* Ba2PtBi2 in No. 12: r²SCAN+rVV10 shear modulus 17.3 GPa, Young's modulus 45.3 GPa, Poisson ratio 0.31, density 8.75 g/cm³, hydrostatic bulk modulus 39.0 GPa, universal anisotropy index 0.48